DFT results

1. Ga4As3Bi (Amm2): PBE0 volume of the unit cell 400.6 Å³, number of formula units Z 2
2. NaVW2S6 (P63/mcm): r2SCAN+rVV10 volume of the unit cell 387.8 Å³, number of atoms in the cell 20, volume per atom 19.39 Å³
3. ZnSc4Ga2SnS12 (P21): r2SCAN volume of the unit cell 946.0 Å³, number of atoms in the cell 40
4. CaMg7Si4 (P-43m): MACE-MPA-0+D3(BJ) (machine-learned potential) volume of the unit cell (12 atoms) 255.5 Å³, volume per atom 21.29 Å³
5. Mg2Cd4SeSTe4 (Cm): LDA volume of the unit cell (Z = 2) 729.4 Å³, volume per atom 30.39 Å³
6. CdZnGeO4 (Imma): MACE-MPA-0 (machine-learned potential) volume of the unit cell 333.8 Å³, number of formula units Z 4
7. Ge7C (Pmm2): PET-OMat-S (machine-learned potential) volume of the unit cell 163.5 Å³, number of atoms in the cell 8
8. NbBSn2 (R3m): PET-OMat-S (machine-learned potential) volume of the unit cell (hexagonal axes) 233.1 Å³, number of formula units Z 3